r²SCAN with HSE06 band edges gives an AlZn gate electrode on amorphous SiO2 (remark: a learned potential made the glass; doubtful) an EF − Ev at the interface of 5.553 eV. r²SCAN with hybrid band edges predicts that amorphous Si0.8Mg0.2O1.8 on GaN (remark: a learned potential made the glass) has a valence-edge offset (barrier for holes from GaN into Si0.8Mg0.2O1.8) of 1.803 eV.